First-principles data

Formula & Symmetry & Method & Result \\
\hline
half-Heusler YAuPb & - & HSE06 + SOC & undoped Seebeck coefficient at 300 K in the density-of-states scattering model 54 μV/K; undoped Seebeck coefficient at 600 K in the density-of-states scattering model 41 μV/K; undoped Seebeck coefficient at 900 K in the density-of-states scattering model 31 μV/K \\
LaIrAl$_{11}$ & C2/m & r²SCAN & average La Bader charge 1.28 e; average Ir Bader charge -5.11 e; average Al Bader charge 0.35 e \\
Y3Fe2Ni7 & R-3m & r²SCAN & yttrium 4d density of states at the Fermi energy per eV per yttrium atom 0.43; iron 3d density of states at the Fermi energy per eV per iron atom 0.82; nickel 3d density of states at the Fermi energy per eV per nickel atom 0.47 \\
NbTi3Si4 & Pmm2 & GGA-PBEsol & θ$_{D}$ from elastic constants 573.4 K \\